DFT results

With r2SCAN and r2SCAN+rVV10, we obtain for Ba3Sn2P4 in P21/c a static dielectric constant ε$_0$ of 17.4.

Calculations on Mg2LaTaO6 in R-3 with DFT-r2SCAN yield a static dielectric constant ε$_0$ of 42.6.

Calculations on O$_{16}$Sr$_2$Ti$_7$ in R$\bar{3}$ with DFT-r2SCAN yield a static dielectric constant ε$_0$ of 98.1.

Calculations on HK$_2$RbTe in P4/mmm with DFT-PBEsol yield a static dielectric constant ε$_0$ of 11.9.